Ta2MnCoIr2Zn2 (P-4m2); r2SCAN; net magnetization: 0.17 T; spin polarization of the density of states at the Fermi level: -20 %
calcium nickel oxide Ca4NiO6 (R-3c); r2SCAN+U shifted to the HSE06 gap; n⊥c (λ = 589 nm): 2.35; n (E ∥ c, λ = 589 nm): 2.39
intermetallic MnFe7 (Im-3m); r2SCAN; bare conduction-electron plasma energy Ep: 5.69 eV; lowest bulk plasmon energy: 9.00 eV; plasmonic quality factor −ε1/ε2 at 633 nm: 0.01; solar-weighted absorptance of an optically thick sample: 40 %; daylight transmission at 10 nm thickness: 29 %; mean imaginary dielectric constant ε₂ due to interband transitions at wavelengths of 800 to 2500 nm: 21
Ta2W2SSe7 (P3m1), Sb substitutional on Se (site 3 of 7), on 1 of 21 sublattice sites; PET-MAD-S 1.6 (machine-learned potential) (remark: doubtful: it includes the strain energy of another functional's geometry); ΔE_sub: 1.81 eV
Mg4Zn7 (C2/m); r2SCAN; CIELAB lightness L*: 91; redness (a*): 0.00; b* (CIELAB color): -1; CIE 1976 a,b chroma: 1
h-YInO3(11-20) covered by trigonal ZrS2(0001); r2SCAN+rVV10; W_sep: 0.375 J/m^2; shortest interatomic distance across the interface: 2.72 Å; interfacial dipole: -0.220 eV
rubidium manganese oxide RbMnO2 (P-1), (100)-oriented surface, top layer Rb, then Rb and Rb, from the bulk band edges; r2SCAN+U; surface ionisation energy: 2.34 eV
Ti2Si (I4/mcm), (111) surface; r2SCAN; specific surface energy: 2.45 J/m^2